Calculated properties

At the DFT-r2SCAN level, cubic CaLa12Ni6 in Im-3 shows a cell volume (38 atoms) of 1126 Å³.
At the MACE-MPA-0 (machine-learned potential) level, monoclinic Zr4Co4AlGa in C2/m shows a volume of the conventional unit cell of 319.4 Å³ and a number of formula units Z of 2.